DFT results

r²SCAN+rVV10 gives Ba₂In₄AsP₃ (space group No. 156) a total magnetic moment of 0.00 μB per formula unit.

r²SCAN predicts that Co₄Ta₂O₉ (space group No. 165) (remark: other calculations of this phase find no net moment) has a magnetic moment of 12.0 μB/formula unit.

GGA-PBEsol predicts that Fe7Co6Ni (space group P2/m) (remark: another spin order may be lower) has a total spin moment of 30.74 μB/formula unit.

r²SCAN gives W₃S₄ (space group No. 148) a magnetic moment of 0.00 μB per formula unit.